Computed values

SevenNet-0 (machine-learned potential) predicts that Al1 Ga1 Mg1 S1 Se1 Te2 in P1, #1 has a cell volume of 199.3 Å³, a number of formula units Z of 1 and a volume per atom of 28.47 Å³.
HSEsol gives Al32 Se1 Sn15 Te16 in P4̄, #81 a cell volume of 1883 Å³ and a number of formula units Z of 1.
optB86b-vdW gives Cu2 In1 Ni1 in P4/mmm, #123 a cell volume (Z = 1) of 54.18 Å³ and a volume per atom of 13.54 Å³.
DFT (r2SCAN) predicts that Li2Ba in I41/amd has a cell volume (12 atoms) of 473.8 Å³.
PET-OMat-S (machine-learned potential) predicts that Fe1 P2 Rh1 in P2₁/m, #11 has a cell volume (8 atoms) of 101.0 Å³.
PW91 gives Ag1 K5 S3 in P6̄2m, #189 a cell volume (Z = 1) of 300.5 Å³.
DFT (r2SCAN) gives Ba3 Cd3 Ga6 Li2 Zn1 in C2, #5 a cell volume (Z = 2) of 726.2 Å³ and a volume per atom of 24.21 Å³.
DFT (PBEsol) predicts that Ge1 Nb6 Pb1 in P6̄m2, #187 has a cell volume (Z = 1) of 142.7 Å³.
r2SCAN+rVV10 predicts that WSSe in Cm has a cell volume of 233.4 Å³ and a number of atoms in the cell of 12.
DFT (r2SCAN) gives Mg2 O6 W1 Zn1 in R3, #146 a cell volume (hexagonal axes, 30 atoms) of 318.3 Å³.
PET-OMat-S+D3(BJ) (machine-learned potential) predicts that As2 Se1 Te2 in R3m, #160 has a cell volume (hexagonal axes, 15 atoms) of 382.9 Å³.
DFT (PBEsol) gives Cd2 Se5 Zn3 in R3m, #160 a cell volume (hexagonal axes) of 739.3 Å³, a number of formula units Z of 3 and a volume per atom of 24.64 Å³.
DFT (r2SCAN) predicts that Cd1 K2 O4 Sn1 in C2, #5 has a cell volume of 285.4 Å³ and a number of atoms in the cell of 16.
SG4 gives Si1 Ti1 in Cmmm, #65 a cell volume (Z = 2) of 56.37 Å³.
DFT (r2SCAN) gives Pb1 Sc1 in P2₁/m, #11 a cell volume (4 atoms) of 100.7 Å³.
r2SCANh predicts that S3 Se1 Si2 in P2₁, #4 has a cell volume of 306.7 Å³ and a number of formula units Z of 2.
MACE-MPA-0 (machine-learned potential) predicts that Ag2 S1 Se3 Si1 Zn1 in Cm, #8 has a cell volume (16 atoms) of 386.9 Å³.
DFT (PBEsol) gives Sn2ZrNbO6 in R3m a cell volume (hexagonal axes, Z = 3) of 419.6 Å³.
PET-OMAD-S (machine-learned potential) predicts that ordered In₀.₄Ga₀.₄Al₀.₂P in Cm, #8 has a cell volume (20 atoms) of 442.8 Å³ and a volume per atom of 22.14 Å³.
DFT (PBEsol) predicts that P2 Ta1 in C2/m, #12 has a cell volume of 187.4 Å³, a number of atoms in the cell of 12 and a volume per atom of 15.61 Å³.
r2SCAN+rVV10 gives C₈H₈I₂NO₂Rh in P1̄, #2 a cell volume of 619.1 Å³ and a number of atoms in the cell of 44.
r2SCANh predicts that Li7 O6 Ta1 in R3, #146 has a cell volume (hexagonal axes) of 381.4 Å³ and a number of formula units Z of 3.
DFT (r2SCAN) predicts that zinc blende MgSe has a cell volume of 209.4 Å³, a number of atoms in the cell of 8 and a volume per atom of 26.18 Å³.
PET-OMAD-S (machine-learned potential) predicts that Hg2 Mg3 S1 Se5 Zn1 in Cm, #8 has a cell volume (Z = 2) of 617.4 Å³.